Simulation summary

C40 TaSi2 (P6222) / r2SCAN with the coupling to phonons / Sommerfeld coefficient γ in r2SCAN: 2.92 mJ/(mol K²); vs experiment: Sommerfeld coefficient = 3.21 mJ/(mol K²) (low-temperature specific heat)
Ca2MgPtAl3Ge2 (Amm2) / r2SCAN / energy above hull: 34 meV/atom / cohesive energy: 4.06 eV/atom / states at Fermi level: 0.29 per eV per atom / unenhanced Sommerfeld coefficient: 6.12 mJ/(mol K²) / density: 5.04 g/cm³ / formation energy with spin-orbit coupling: -0.713 eV/atom
Ba2AuZn3Sn4 (P-4m2) / r2SCAN / energy above hull: 16 meV/atom / cohesive energy: 2.99 eV/atom / states at Fermi level: 0.28 per eV per atom / unenhanced Sommerfeld coefficient: 6.7 mJ/(mol K²) / density: 7.37 g/cm³ / formation energy with spin-orbit coupling: -0.499 eV/atom
Ca4Co3Ir3Pb2 (R-3m), biaxial ε∥ = +3%, (0001) plane / PBEsol+DMFT / electronic heat capacity coefficient γ: 267.7 mJ/(mol K²)
Sr2Rh4Sb3 (Cmce) / r2SCAN / energy above hull: 71 meV/atom / cohesive energy: 4.33 eV/atom / states at Fermi level: 0.62 per eV per atom / unenhanced Sommerfeld coefficient: 13.23 mJ/(mol K²) / density: 8.49 g/cm³ / formation energy with spin-orbit coupling: -0.662 eV/atom
bilayer nickelate La326 (La3Ni2O6), biaxial ε∥ = -1.2%, (001) plane / PBEsol+DMFT / electronic heat capacity coefficient γ: 14.49 mJ/(mol K²)
cesium aluminate (CsAlO2) (Fd-3m) / r2SCAN / vibrational entropy (50 K): 16.4 J/(mol K) / vibrational entropy (100 K): 39.2 J/(mol K) / vibrational entropy (200 K): 76.0 J/(mol K) / vibrational entropy (298 K): 104.0 J/(mol K) / vibrational entropy (600 K): 163.2 J/(mol K) / vibrational entropy (1000 K): 211.6 J/(mol K)
CuAgZn (C2/m) / r2SCAN / energy above hull: 73 meV/atom / cohesive energy: 2.75 eV/atom / states at Fermi level: 0.27 per eV per atom / unenhanced Sommerfeld coefficient: 1.89 mJ/(mol K²) / density: 9.24 g/cm³
RuSnPb (Ima2) / PBEsol+DMFT / electronic heat capacity coefficient γ: 6.189 mJ/(mol K²)
In2GeSe (I-42d) / r2SCAN+rVV10 / vibrational entropy (50 K): 29.6 J/(mol K) / vibrational entropy (100 K): 69.2 J/(mol K) / vibrational entropy (200 K): 126.8 J/(mol K) / vibrational entropy (298 K): 164.0 J/(mol K) / vibrational entropy (600 K): 232.0 J/(mol K) / vibrational entropy (1000 K): 282.8 J/(mol K)
Ba3ThSe7 (Imm2) / r2SCAN+rVV10 / vibrational entropy (50 K): 80 J/(mol K) / vibrational entropy (100 K): 205 J/(mol K) / vibrational entropy (200 K): 372 J/(mol K) / vibrational entropy (298 K): 476 J/(mol K) / vibrational entropy (600 K): 666 J/(mol K) / vibrational entropy (1000 K): 805 J/(mol K)
RbSc3Hf2N6 (P-3m1), element: Rb / r2SCAN, harmonic / ratio of the lowest phonon gap's upper edge to its lower (1 if there is no gap) by r2SCAN: 1 / zero-point energy by r2SCAN: 64.7 meV per atom / vibrational entropy at 298 K by r2SCAN: 232 J/(mol K) / mean frequency of Rb's vibrations by r2SCAN: 115 cm⁻¹ / mean force constant of Rb by r2SCAN: 72 N/m / root-mean-square displacement of Rb along one axis at 0 K by r2SCAN: 0.0431 Å
Cu3NpCl8 (P-1) / r2SCAN+rVV10 / energy above hull: 56 meV/atom / cohesive energy: 3.62 eV/atom / states at Fermi level: 0.47 per eV per atom / unenhanced Sommerfeld coefficient: 13.3 mJ/(mol K²) / density: 4.38 g/cm³ / formation energy with spin-orbit coupling: -1.298 eV/atom
MnUTe3 (Cmcm) / r2SCAN+rVV10 / energy above hull: 24 meV/atom / cohesive energy: 4.22 eV/atom / states at Fermi level: 0.48 per eV per atom / unenhanced Sommerfeld coefficient: 5.70 mJ/(mol K²) / density: 7.97 g/cm³ / formation energy with spin-orbit coupling: -0.817 eV/atom
K4BaSi3O9 (Ama2) / r2SCAN / isochoric heat capacity (50 K): 88 J/(mol K) / isochoric heat capacity (100 K): 177 J/(mol K) / isochoric heat capacity (200 K): 267 J/(mol K) / isochoric heat capacity (298 K): 316 J/(mol K) / isochoric heat capacity (600 K): 382 J/(mol K) / isochoric heat capacity (1000 K): 408 J/(mol K)
CuFeO3 (R-3) / r2SCAN+U, harmonic, at constant volume / harmonic heat capacity at 298 K by r2SCAN+U: 96.5 J/(mol K)
LaPtCuSn2 (P21/m) / r2SCAN / energy above hull: 1 meV/atom / cohesive energy: 4.77 eV/atom / states at Fermi level: 0.42 per eV per atom / unenhanced Sommerfeld coefficient: 4.90 mJ/(mol K²) / density: 9.52 g/cm³ / formation energy with spin-orbit coupling: -0.758 eV/atom
ScNiCoIn (F-43m), constrained to the ScIrCoIn lattice / PBEsol+DMFT / electronic heat capacity coefficient γ: 19.844 mJ/(mol K²)
SrFe4P12 skutterudite / r2SCAN / energy above hull: 38 meV/atom / cohesive energy: 4.06 eV/atom / states at Fermi level: 0.43 per eV per atom / unenhanced Sommerfeld coefficient: 17.2 mJ/(mol K²) / density: 4.74 g/cm³
LaRhGeO (P4/nmm), (100) surface, 6.2 Å film / PBEsol+DMFT / electronic heat capacity coefficient γ: 6.608 mJ/(mol K²)
Co2Zn (P-3m1) / r2SCAN / energy above hull: 68 meV/atom / cohesive energy: 3.61 eV/atom / states at Fermi level: 0.58 per eV per atom / unenhanced Sommerfeld coefficient: 4.11 mJ/(mol K²) / density: 8.79 g/cm³
VMo2N3 (R32) / PBEsol+DMFT / electronic heat capacity coefficient γ: 9.492 mJ/(mol K²)
beta-Ti3Au / PBEsol / lowest optical phonon at the zone centre (negative if imaginary): 107.3 cm⁻¹ / mean linear thermal expansion coefficient at 300 K: 9.075 10⁻⁶/K / mean Grüneisen parameter at 300 K: 1.677 / heat capacity at constant pressure at 300 K: 97.00 J/(mol K) / entropy at 298.15 K: 124.44 J/(mol K)
Cu3Ag (P4/nmm) / r2SCAN, quasi-harmonic to first order, at constant pressure, with the electrons' part, if any / heat capacity at constant pressure at 300 K by r2SCAN: 99.2 J/(mol K)
Ni4Cu3 (I4/mmm) / PBEsol+DMFT / electronic heat capacity coefficient γ: 62.587 mJ/(mol K²)
Ru4Au5 (I4/mmm) / PBEsol+DMFT / electronic heat capacity coefficient γ: 28.737 mJ/(mol K²)
ordered Co3Al0.5Ga0.5 (P4/mmm) / PBEsol+DMFT / electronic heat capacity coefficient γ: 49.88 mJ/(mol K²)
Y5Mo2O12 (Pmn21) / r2SCAN+U / isochoric heat capacity (50 K): 46 J/(mol K) / isochoric heat capacity (100 K): 144 J/(mol K) / isochoric heat capacity (200 K): 294 J/(mol K) / isochoric heat capacity (298 K): 370 J/(mol K) / isochoric heat capacity (600 K): 443 J/(mol K) / isochoric heat capacity (1000 K): 462 J/(mol K)
CaMg2Sb2 (P-3m1), external pressure of 6 GPa / PET-OMAD-S (machine-learned potential) / entropy at 298.15 K: 163.60 J/(mol K)
LaZn7Al5 (Imm2) / r2SCAN / energy above hull: 66 meV/atom / cohesive energy: 2.64 eV/atom / states at Fermi level: 0.33 per eV per atom / unenhanced Sommerfeld coefficient: 10.1 mJ/(mol K²) / density: 5.55 g/cm³
B5N4P (I-4) / r2SCAN / entropy at 298.15 K: 47.64 J/(mol K)
Sc6HfIn5 (Immm) / r2SCAN / energy above hull: 58 meV/atom / cohesive energy: 3.98 eV/atom / states at Fermi level: 0.69 per eV per atom / unenhanced Sommerfeld coefficient: 19.6 mJ/(mol K²) / density: 6.28 g/cm³ / formation energy with spin-orbit coupling: -0.436 eV/atom